Simulation summary

At the r²SCAN level, Sc5C2S3 (R-3m) shows a V/N of 16 A^3/atom.